Q: What does PET-MAD-S 1.6 (machine-learned potential) give for CsKH2I4 in I422?
A: The lowest q = 0 optical phonon frequency ν_opt (minus sign if imaginary) is 22.65 cm^-1.

Q: What does PET-OMat-S (machine-learned potential) give for YScSe2 in P4/mmm?
A: The lowest q = 0 optical phonon frequency ν_opt (minus sign if imaginary) is 29.93 cm^-1.

Task: estimate the DFT (PBEsol) result for HfPd6In in P4/mmm.
Answer: lowest q = 0 optical phonon frequency ν_opt (minus sign if imaginary) 96.86 cm^-1

Q: What does Tersoff (force field) give for GeSi3 in I-42d (uniaxial strain ε = +1.5% along [100])?
A: The lowest q = 0 optical phonon frequency ν_opt (minus sign if imaginary) is 184.9 cm^-1.

Q: What does r2SCAN meta-GGA give for Mg2CdHgZnSe5 in Cm?
A: The lowest q = 0 optical phonon frequency ν_opt (minus sign if imaginary) is 26.59 cm^-1.

Q: What does MACE-MPA-0 (machine-learned potential) give for Cd6ZrO8 in Fm-3m?
A: The lowest q = 0 optical phonon frequency ν_opt (minus sign if imaginary) is 53.75 cm^-1.

Task: estimate the r2SCAN meta-GGA result for In4GaP4Sb in Imm2.
Answer: lowest q = 0 optical phonon frequency ν_opt (minus sign if imaginary) 37.97 cm^-1

Q: What does SevenNet-0 (machine-learned potential) give for SrAuSn2 in Cmcm?
A: The lowest q = 0 optical phonon frequency ν_opt (minus sign if imaginary) is -31.74 cm^-1.

Q: What does r2SCAN meta-GGA give for Ca2OPo in P4/nmm?
A: The lowest q = 0 optical phonon frequency ν_opt (minus sign if imaginary) is 47.61 cm^-1, the one-third of the trace of the high-frequency dielectric tensor is 5.758, the orientationally averaged refractive index in the long-wavelength limit is 2.400 and the linear birefringence (e-ray index minus o-ray index) is -0.152.

Task: estimate the r2SCAN meta-GGA result for CdAs2 (cadmium diarsenide) in I4122 (uniaxial strain ε = -0.8% along [001]).
Answer: lowest q = 0 optical phonon frequency ν_opt (minus sign if imaginary) 51.03 cm^-1

Task: estimate the r2SCAN meta-GGA result for Ag2CdGeSeTe3 in Cm (+2% [100] uniaxial strain, lateral dimensions fixed).
Answer: lowest q = 0 optical phonon frequency ν_opt (minus sign if imaginary) 28.70 cm^-1

Q: What does DFT (PBEsol) give for BaMgAu2Al2 in P-3m1?
A: The lowest q = 0 optical phonon frequency ν_opt (minus sign if imaginary) is 59.39 cm^-1, the e-ph resistivity at 300 K (I ∥ ab) is 11.32 uOhm cm, the ρph(300 K) along c is 356.4 uOhm cm, the electron-phonon interaction constant lambda is 0.392 and the electron mean free path at 300 K is 9.603 nm.

Q: What does DFT (PBEsol) give for Ca3TaO4 in P2/c?
A: The lowest q = 0 optical phonon frequency ν_opt (minus sign if imaginary) is -72.88 cm^-1.

Task: estimate the rVV10 result for Al2SeS in P3m1.
Answer: lowest q = 0 optical phonon frequency ν_opt (minus sign if imaginary) 23.65 cm^-1

Task: estimate the DFT (PBEsol) result for BeCN2 in I-4m2 (at 5 GPa).
Answer: lowest q = 0 optical phonon frequency ν_opt (minus sign if imaginary) 356.2 cm^-1

Q: What does DFT (PBEsol) give for HfRuRhIn in F-43m?
A: The lowest q = 0 optical phonon frequency ν_opt (minus sign if imaginary) is 154.2 cm^-1, the electron-phonon interaction constant lambda is 0.044 and the electron mean free path at 300 K is 60.34 nm.